[PBEsol] Sr3Sc2Cu2O5Te2 [I4/mmm]: unit-cell volume (28 atoms) = 470.9 Å³
[r2SCAN] La2NiSi [Amm2]: cell volume (Z = 2) = 193.5 Å³, volume per atom = 24.19 Å³
[r²SCAN+rVV10] PbGe2Se3 [Ama2]: cell volume V (Z = 4) = 607.7 Å³, volume per atom = 25.32 Å³
[r2SCAN] matlockite PbFCl: volume of the unit cell = 122.3 Å³, number of atoms in the cell = 6
[r2SCAN] hexagonal perovskite RbCoCl3: unit cell volume (10 atoms) = 254.4 Å³, volume per atom = 25.44 Å³
[PET-OMAD-S+D3(BJ) (machine-learned potential)] Li2ZnBr4 [P-42m]: volume of the conventional unit cell (Z = 1) = 172.9 Å³
[r2SCAN] Pd14AgAl [Amm2]: cell volume V = 479.4 Å³, number of atoms in the cell = 32
[r2SCAN] Li2Pd [P6/mmm]: unit cell volume (Z = 1) = 41.46 Å³
[r2SCAN] Nb3Si2 [P4/mbm]: cell volume V = 158.7 Å³, number of formula units Z = 2
[TM] NaScRuH6 [F-43m]: conventional cell volume (Z = 4) = 299.2 Å³
[PBEsol] La2PdRh [Pm]: unit-cell volume (Z = 1) = 94.02 Å³, volume per atom = 23.50 Å³
[SevenNet-0+D3(BJ) (machine-learned potential)] KRbAl2As2O [P-1]: unit cell volume = 327.2 Å³, number of atoms in the cell = 14
[PBEsol] HfVS4 [P21/c]: cell volume (12 atoms) = 223.4 Å³
[MACE-MPA-0 (machine-learned potential)] ZrTiO4 [Pmma]: volume of the conventional unit cell = 161.3 Å³, number of atoms in the cell = 12
[r2SCAN] Ir4SnSi3 [Pm]: conventional cell volume = 124.4 Å³, number of formula units Z = 1
[r2SCAN] ScH3 [Fm-3m]: cell volume V (Z = 4) = 107.0 Å³, volume per atom = 6.690 Å³
[PBEsol] SrLaAgZn [Cm]: cell volume (Z = 8) = 898.8 Å³
[PET-MAD-S 1.6 (machine-learned potential)] MgLaCuAu [R3m]: volume of the unit cell (hexagonal axes) = 266.1 Å³, number of atoms in the cell = 12
[HSE06] RuZn4Cd2 [I4/mmm]: volume of the unit cell (14 atoms) = 241.0 Å³
[rev-vdW-DF2] P2Te [P21/m]: volume of the conventional unit cell = 142.7 Å³, number of formula units Z = 2
[PET-OMat-S+D3(BJ) (machine-learned potential)] ScSbSe2Te [R3m]: cell volume V (hexagonal axes, 15 atoms) = 393.3 Å³, volume per atom = 26.22 Å³
[MACE-MPA-0+D3(BJ) (machine-learned potential)] zinc-blende InSb [F-43m]: cell volume (8 atoms) = 278.0 Å³
[r²SCAN+U] MnF3 [C2221]: volume of the unit cell = 187.7 Å³, number of atoms in the cell = 16
[r2SCAN] Cu2InGaS4 [I-4]: cell volume (16 atoms) = 317.9 Å³